W2V3C5 (P-6m2)
functional: r²SCAN+rVV10
volume of the conventional unit cell (Z = 1): 96.81 Å³

monoclinic SrB2S4 (Cc, no. 9)
functional: r2SCAN meta-GGA
cell volume V (Z = 12): 1872 Å³
volume per atom: 22.28 Å³

monoclinic CdZn3F8 (C2/m, no. 12)
functional: PET-MAD-S 1.6 (machine-learned potential)
cell volume: 296.2 Å³
number of atoms in the cell: 24

triclinic CsTaWO5F2 (P1, no. 1)
functional: r²SCAN+rVV10
volume of the conventional unit cell (Z = 3): 471.0 Å³

orthorhombic CoPdSn2Te2 (Pca2_1, no. 29)
functional: r2SCAN meta-GGA
volume of the unit cell: 532.8 Å³
number of atoms in the cell: 24

orthorhombic Hf3PbO8 (Immm, no. 71)
functional: SevenNet-0 (machine-learned potential)
volume of the conventional unit cell (Z = 2): 314.7 Å³

orthorhombic Sc2AlGaN4 (Pmmm, no. 47)
functional: r2SCAN meta-GGA
unit cell volume (8 atoms): 82.55 Å³

CsLu7S11 (Cmce)
functional: HSE06+D3
cell volume V: 3706 Å³
number of formula units Z: 8

triclinic C18H10S4 (P-1, no. 2)
functional: r²SCAN+D3(BJ)
cell volume (Z = 1): 378.3 Å³
volume per atom: 11.82 Å³

monoclinic Zn2Sn2BiP3 (C2, no. 5)
functional: r²SCAN+rVV10
conventional cell volume (16 atoms): 397.1 Å³
volume per atom: 24.82 Å³

HfS2 (R-3m)
functional: HSE06+D3
cell volume V (hexagonal axes, Z = 3): 208.7 Å³
volume per atom: 23.19 Å³

Mn2RhPt5 (Pbam)
functional: r2SCAN meta-GGA
unit-cell volume (Z = 2): 235.8 Å³

trigonal MgCdHgTe3 (P3m1, no. 156)
functional: r²SCAN+rVV10
unit-cell volume: 206.2 Å³
number of formula units Z: 1

D022 NbAl3 (I4/mmm)
functional: PET-OMAD-S (machine-learned potential)
volume of the unit cell (8 atoms): 125.2 Å³
volume per atom: 15.66 Å³

hexagonal Re6MnB3 (P6_3mc, no. 186)
functional: r2SCAN meta-GGA
unit cell volume (Z = 2): 233.8 Å³

Nb6GaBi (Pm-3)
functional: r2SCAN meta-GGA
unit cell volume (8 atoms): 146.2 Å³

rhombohedral Sb2Se3 (R-3m)
functional: DFT-LDA
volume of the conventional unit cell (hexagonal axes, 15 atoms): 385.8 Å³

orthorhombic BiGa3O6 (Pbcm, no. 57)
functional: r2SCAN meta-GGA
unit cell volume: 436.4 Å³
number of formula units Z: 4

tetragonal V3B2 (P4/mbm, no. 127)
functional: PET-MAD-S 1.6 (machine-learned potential)
unit cell volume: 98.03 Å³
number of formula units Z: 2

hexagonal germanium dioxide
functional: SevenNet-0 (machine-learned potential)
volume of the unit cell (9 atoms): 128.9 Å³

CdZnSeTe (R3m)
functional: PBE0
conventional cell volume (hexagonal axes): 346.6 Å³
number of formula units Z: 3

orthorhombic In3PAsBi (Imm2, no. 44)
functional: optB88-vdW
unit cell volume (12 atoms): 385.6 Å³

orthorhombic Sn2Si2Ge3C (Fmm2, no. 42)
functional: DFT (PBE)
unit-cell volume: 698.2 Å³
number of atoms in the cell: 32

BaSrCaH4Cl2 (P4/nmm)
functional: r2SCAN meta-GGA
cell volume V (Z = 2): 339.1 Å³

Ni6InGaN (P4/nmm)
functional: DFT (PBEsol)
unit cell volume (Z = 2): 200.8 Å³

LaLuO3 (P-6m2)
functional: DFT (PBEsol)
volume of the unit cell: 98.02 Å³
number of formula units Z: 1

orthorhombic Al5O3N3 (Pmm2, no. 25)
functional: r2SCAN meta-GGA
unit cell volume (Z = 1): 124.1 Å³

trigonal WTeMoO9 (P3m1, no. 156)
functional: PET-MAD-S 1.6 (machine-learned potential)
cell volume V (12 atoms): 163.2 Å³
volume per atom: 13.60 Å³

rutile palladium dioxide
functional: MACE-MPA-0 (machine-learned potential)
unit-cell volume (Z = 2): 68.19 Å³

tetragonal CsBa2Pd2Si15 (I-4m2, no. 119)
functional: r2SCAN meta-GGA
unit cell volume (Z = 4): 1716 Å³
volume per atom: 21.45 Å³

tetragonal Y3MnO6 (P4/mmm, no. 123)
functional: r²SCAN+U
unit cell volume (10 atoms): 129.6 Å³

tetragonal AgCuScAlS4 (I-4, no. 82)
functional: AM05+U
unit cell volume (Z = 2): 329.1 Å³